First-principles data

| Crystal | Functional | Surface energy per unit area [J/m2] |
|---|---|---|
| perovskite-type CeRh3B(100) slab | r2SCAN+rVV10 | 2.16 |